Simulation summary

Crystal, Symmetry, Functional, Result
ZnMg3Po4, "P-43m, no. 215", r2SCAN+rVV10, avg. Bader charge (Mg) 1.56 e; avg. Bader charge (Zn) 0.53 e; avg. Bader charge (Po) -1.30 e
AgRb2BrF3, "Amm2, no. 38", DFT (r2SCAN), avg. Bader charge (Rb) 0.90 e; avg. Bader charge (Ag) 0.95 e; avg. Bader charge (Br) -0.50 e; avg. Bader charge (F) -0.75 e
half-Heusler AuMnSb, -, DFT (r2SCAN), avg. Bader charge (Mn) 0.79 e; avg. Bader charge (Au) -0.64 e; avg. Bader charge (Sb) -0.15 e
scandium hafnium nitride Sc2Hf2N3, "C2/m, no. 12", DFT (r2SCAN), avg. Bader charge (Sc) 1.52 e; avg. Bader charge (Hf) 1.51 e; avg. Bader charge (N) -2.02 e
intermetallic Pt3Zn2Ga, "Cmmm, no. 65", DFT (r2SCAN), avg. Bader charge (Pt) -0.73 e; avg. Bader charge (Zn) 0.66 e; avg. Bader charge (Ga) 0.87 e
FeNp2N3, Immm, DFT (r2SCAN), avg. Bader charge (Fe) 0.85 e; avg. Bader charge (Np) 1.93 e; avg. Bader charge (N) -1.57 e
intermetallic VCr2Ir3, "Cmmm, no. 65", DFT (r2SCAN), avg. Bader charge (V) 1.28 e; avg. Bader charge (Cr) 0.94 e; avg. Bader charge (Ir) -1.06 e
intermetallic V2Mo13, "P-1, no. 2", DFT (r2SCAN), avg. Bader charge (V) 0.74 e; avg. Bader charge (Mo) -0.11 e
intermetallic SrZrNi10, "Pmmm, no. 47", DFT (r2SCAN), avg. Bader charge (Sr) 1.29 e; avg. Bader charge (Zr) 1.78 e; avg. Bader charge (Ni) -0.31 e
cesium vanadium sulfide Cs4VS4, "P42/nmc, no. 137", r2SCAN+rVV10, avg. Bader charge (Cs) 0.79 e; avg. Bader charge (V) 1.56 e; avg. Bader charge (S) -1.18 e
Li4CaB10O20H4, "Pnc2, no. 30", DFT (r2SCAN), avg. Bader charge (Li) 0.91 e; avg. Bader charge (Ca) 1.68 e; avg. Bader charge (H) 0.58 e; avg. Bader charge (B) 2.43 e; avg. Bader charge (O) -1.60 e
intermetallic ScNi4Ga2, "Fmmm, no. 69", DFT (r2SCAN), avg. Bader charge (Sc) 1.56 e; avg. Bader charge (Ni) -0.38 e; avg. Bader charge (Ga) -0.01 e
intermetallic NiAu6, "C2/m, no. 12", DFT (r2SCAN), avg. Bader charge (Ni) 0.43 e; avg. Bader charge (Au) -0.07 e
La2Pd4Si3P, P4mm, DFT (r2SCAN), avg. Bader charge (La) 1.60 e; avg. Bader charge (Pd) -0.63 e; avg. Bader charge (Si) 0.10 e; avg. Bader charge (P) -1.00 e
gadolinium tungsten boride GdWB4, "Pbam, no. 55", DFT (r2SCAN), avg. Bader charge (Gd) 1.62 e; avg. Bader charge (W) 0.81 e; avg. Bader charge (B) -0.61 e
gadolinium iridium aluminum germanide Gd2IrAl4Ge2, "I4/mmm, no. 139", DFT (r2SCAN), avg. Bader charge (Gd) 1.38 e; avg. Bader charge (Ir) -5.34 e; avg. Bader charge (Al) 1.67 e; avg. Bader charge (Ge) -2.06 e
intermetallic Nb5Al3, "I4/mcm, no. 140", DFT (r2SCAN), avg. Bader charge (Nb) 0.21 e
intermetallic HfZrNi6, "P63/mmc, no. 194", DFT (r2SCAN), avg. Bader charge (Hf) 1.64 e; avg. Bader charge (Zr) 1.59 e; avg. Bader charge (Ni) -0.54 e
Hf6Co2N, P21/c, DFT (r2SCAN), avg. Bader charge (Hf) 1.10 e; avg. Bader charge (Co) -2.32 e; avg. Bader charge (N) -1.98 e
scandium cobalt germanide Sc3Co2Ge7, "Cmmm, no. 65", DFT (r2SCAN), avg. Bader charge (Sc) 1.56 e; avg. Bader charge (Co) -0.60 e; avg. Bader charge (Ge) -0.50 e
C26H34N4O10, "P-1, no. 2", r2SCAN+rVV10, avg. Bader charge (C) 0.26 e; avg. Bader charge (H) 0.34 e; avg. Bader charge (O) -1.27 e; avg. Bader charge (N) -1.36 e
Li3Rh2Al4, P-3m1, DFT (r2SCAN), avg. Bader charge (Li) 0.83 e; avg. Bader charge (Rh) -3.65 e; avg. Bader charge (Al) 1.20 e
Sr2Ca2Ni3C5, C2/m, DFT (r2SCAN), avg. Bader charge (Sr) 1.37 e; avg. Bader charge (Ca) 1.45 e; avg. Bader charge (Ni) -0.21 e; avg. Bader charge (C) -1.01 e
Eu3(BH4)3(BO3), Cmc21, DFT (r2SCAN), avg. Bader charge (Eu) 1.62 e; avg. Bader charge (H) -0.65 e; avg. Bader charge (B) 1.93 e; avg. Bader charge (O) -1.59 e